Calculated properties

| Crystal | Space group | Functional | Remark | Result |
|---|---|---|---|---|
| TiTe2 | C2/m | PBE+D3(BJ) | - | unit cell volume 150.7 Å³; number of formula units Z 2; volume per atom 25.12 Å³ |
| Al4SbP3 | P21 | MS1 | - | unit cell volume 331.9 Å³; number of atoms in the cell 16; volume per atom 20.75 Å³ |
| BiGa17O18(AsO4)6 | P1 | r2SCANh | - | unit cell volume (Z = 1) 774.2 Å³ |
| InGaAl5As7 | R3m | PBEsol | - | unit cell volume (hexagonal axes) 988.4 Å³; number of atoms in the cell 42 |
| Ca5CuO6 | C2/m | r2SCAN+U | - | unit cell volume (Z = 2) 313.7 Å³; volume per atom 13.07 Å³ |
| In3GaTe4 | I422 | PET-MAD-S 1.6 (machine-learned potential) | - | unit cell volume 514.7 Å³; number of formula units Z 2 |
| CdIn4P4Se | R3m | r2SCAN | - | unit cell volume (hexagonal axes, Z = 3) 789.4 Å³ |
| NaAgPo6 | Pm-3m | r2SCAN+rVV10 | - | unit cell volume 264.6 Å³; number of atoms in the cell 8; volume per atom 33.08 Å³ |
| CuMnF4 | P2/c | r2SCAN+U | - | unit cell volume 160.2 Å³; number of atoms in the cell 12 |
| La2O2Se | P-3m1 | PBEsol | - | unit cell volume 102.5 Å³; number of formula units Z 1 |
| AuI | P63mc | PET-OMAD-S (machine-learned potential) | - | unit cell volume (Z = 2) 129.5 Å³; volume per atom 32.38 Å³ |
| AlSb | F-43m | SCAN | - | unit cell volume 235.2 Å³; number of atoms in the cell 8; volume per atom 29.40 Å³ |
| Cd2Mn2SeTe3 | P3m1 | r2SCAN+rVV10 | not the ground state | unit cell volume 251.0 Å³; number of formula units Z 1 |
| LiBeP | P4/nmm | HSE06 | - | unit cell volume (Z = 2) 77.34 Å³ |
| HfTaAs | Pnma | r2SCAN | - | unit cell volume (12 atoms) 213.5 Å³ |
| VGa | Cmmm | LDA | - | unit cell volume 52.85 Å³; number of formula units Z 2 |
| LaPtTe | C2/m | r2SCAN+rVV10 | - | unit cell volume 332.9 Å³; number of atoms in the cell 12 |
| Sr4AgZn3 | Pmm2 | r2SCAN | - | unit cell volume (8 atoms) 252.2 Å³ |
| CdI2-type CoBr2 | - | r2SCAN+rVV10 | - | unit cell volume 72.60 Å³; number of formula units Z 1 |
| TaAgCo4 | F-43m | PET-OMat-S (machine-learned potential) | - | unit cell volume 304.8 Å³; number of formula units Z 4; volume per atom 12.70 Å³ |
| ScAlN2 | P2/m | PBEsol | - | unit cell volume 156.9 Å³; number of formula units Z 4; volume per atom 9.803 Å³ |
| HfRhPtAu | Pmmm | PBEsol | - | unit cell volume (4 atoms) 63.61 Å³ |
| CoNiGeSi | P21/m | PBEsol | - | unit cell volume (Z = 2) 98.33 Å³; volume per atom 12.29 Å³ |
| Sn3S3Se2Te | R3 | HSE06+D3(BJ) | - | unit cell volume (hexagonal axes, Z = 3) 651.6 Å³ |
| ordered In0.25Al0.75Sb | Pmm2 | PBEsol | - | unit cell volume (8 atoms) 230.3 Å³; volume per atom 28.79 Å³ |
| Ti2AgPtGa2 | P-6m2 | PBEsol | - | unit cell volume 92.16 Å³; number of formula units Z 1; volume per atom 15.36 Å³ |
| MgI2 | P63/mmc | PET-OMat-S (machine-learned potential) | - | unit cell volume 252.8 Å³; number of atoms in the cell 6 |
| BaPbF2I2 | R-3m | PBE | - | unit cell volume (hexagonal axes) 612.8 Å³; number of atoms in the cell 18 |
| KCrF4 | Cmc2_1 | PBE | - | unit cell volume (Z = 4) 369.1 Å³ |
| ScInGa2O6 | R3 | SevenNet-0 (machine-learned potential) | - | unit cell volume (hexagonal axes, Z = 3) 338.2 Å³ |
| Ra24Ba4In24OSe19 | Cm | r2SCAN+rVV10 | - | unit cell volume (144 atoms) 5161 Å³ |
| Mg3Cu5 | Amm2 | PBEsol | - | unit cell volume (16 atoms) 225.3 Å³ |